DFT results

[hybrid DFT (HSE06)] Ba₅Pt₂In (Fmmm), Zn substituting for In (Zn_In), 1/4 substitution: electronic density of states near the Fermi level (within about 0.4 eV) = 0.631 states/eV per atom
[hybrid DFT (HSE06)] TaCu₂Zn₃ (P4/mmm), neutral Cu antisite on the Ta site (Cu_Ta), supercell size: 24 atoms: electronic density of states near the Fermi level (within about 0.4 eV) = 0.287 states/eV per atom
[rVV10] 2H-TaS₂, Bi substituting for Ta (Bi_Ta), 5.56% Bi-doped (remark: doubtful: the cells may differ in a second way, such as a distortion that only some of them made, so their differences needn't come from the stated change): electronic density of states near the Fermi level (within about 0.4 eV) = 0.573 states/eV per atom
[DFT (PBEsol)] V₈CrMo₃ (C2/m): electronic density of states near the Fermi level (within about 0.4 eV) = 1.147 states/eV per atom
[DFT (PBEsol)] D019 WCo₃ (P6₃/mmc), Ti substituting for Co (Ti_Co), 1/18 substitution: electronic density of states near the Fermi level (within about 0.4 eV) = 0.937 states/eV per atom, total magnetization of the cell = 0.001 μB, maximum local spin moment = 0.000 μB
[GAM] FeCu₂ (Fmmm), (001) biaxial strain, ε = +0.75% (remark: not the ground state): electronic density of states near the Fermi level (within about 0.4 eV) = 1.204 states/eV per atom, maximum local spin moment = 2.752 μB
[hybrid DFT (HSE06)] Pd₄Ga₃Ge (R3), Pb substituting for Ga (Pb_Ga), 1/12 substitution: electronic density of states near the Fermi level (within about 0.4 eV) = 0.213 states/eV per atom
[HSEsol] Ti₆C₂O (P4₂/mnm): electronic density of states near the Fermi level (within about 0.4 eV) = 0.380 states/eV per atom
[DFT (r2SCAN)] Au3AgSn3 (R-3), Cd substituting for Ag, 1 in 4: electronic density of states near the Fermi level (within about 0.4 eV) = 0.344 states/eV per atom
[DFT (LDA)] BaIrO₅ (P-1), Ru substituting for Ir (Ru_Ir), 1/4 substitution: electronic density of states near the Fermi level (within about 0.4 eV) = 0.492 states/eV per atom
[hybrid DFT (HSE06)] BaYAu₂ (P4/mmm): electronic density of states near the Fermi level (within about 0.4 eV) = 0.669 states/eV per atom
[DFT (PBEsol)] VZnAlGa (I-4m2), (1+1) SL: electronic density of states near the Fermi level (within about 0.4 eV) = 0.596 states/eV per atom